First-principles data

## Co$_2$MgNaF$_8$ (Cmmm)
HSE06 results
largest magnitude of the magnetisation integrated over one Co-centred atomic sphere: 2.94 Bohr magnetons
largest magnitude of the magnetisation integrated over one F-centred atomic sphere: 0.13 Bohr magnetons

## AcNiLiF$_6$ (P312)
HSE06 results
largest magnitude of the magnetisation integrated over one Ni-centred atomic sphere: 1.76 Bohr magnetons

## Ag$_2$Br$_3$ (C2/m)
HSE06 results
largest magnitude of the magnetisation integrated over one Ag-centred atomic sphere: 0.24 Bohr magnetons
largest magnitude of the magnetisation integrated over one Br-centred atomic sphere: 0.11 Bohr magnetons

## YbPtO3 (Cmcm)
HSE06 results
largest magnitude of the magnetisation integrated over one Yb-centred atomic sphere: 0.98 Bohr magnetons
largest magnitude of the magnetisation integrated over one Pt-centred atomic sphere: 0.50 Bohr magnetons
largest magnitude of the magnetisation integrated over one O-centred atomic sphere: 0.16 Bohr magnetons

## RhAgLiF$_6$ (P$\bar{3}$1c)
HSE06 results
largest magnitude of the magnetisation integrated over one Rh-centred atomic sphere: 0.51 Bohr magnetons
largest magnitude of the magnetisation integrated over one Ag-centred atomic sphere: 0.15 Bohr magnetons

## RuMn$_2$Ba$_3$O$_9$ (R3m)
HSE06 results
largest magnitude of the magnetisation integrated over one Mn-centred atomic sphere: 2.59 Bohr magnetons
largest magnitude of the magnetisation integrated over one Ru-centred atomic sphere: 1.13 Bohr magnetons
largest magnitude of the magnetisation integrated over one O-centred atomic sphere: 0.10 Bohr magnetons

## AgCO$_3$ (C2/c)
HSE06 results
largest magnitude of the magnetisation integrated over one Ag-centred atomic sphere: 0.52 Bohr magnetons

## NbHf$_2$Se$_6$ (C2/m)
HSE06 results
largest magnitude of the magnetisation integrated over one Nb-centred atomic sphere: 0.41 Bohr magnetons

## PdYbO$_3$ (Cmcm)
HSE06 results
largest magnitude of the magnetisation integrated over one Yb-centred atomic sphere: 0.98 Bohr magnetons
largest magnitude of the magnetisation integrated over one Pd-centred atomic sphere: 0.54 Bohr magnetons
largest magnitude of the magnetisation integrated over one O-centred atomic sphere: 0.20 Bohr magnetons

## RhCoTeO$_6$ (P$\bar{3}$1c)
HSE06 results
largest magnitude of the magnetisation integrated over one Co-centred atomic sphere: 2.67 Bohr magnetons
largest magnitude of the magnetisation integrated over one Rh-centred atomic sphere: 0.57 Bohr magnetons

## In$_2$CeKBr$_6$ (R3)
HSE06 results
largest magnitude of the magnetisation integrated over one Ce-centred atomic sphere: 0.99 Bohr magnetons

## AlCs$_2$F$_6$ (Fm$\bar{3}$m)
HSE06 results
largest magnitude of the magnetisation integrated over one F-centred atomic sphere: 0.16 Bohr magnetons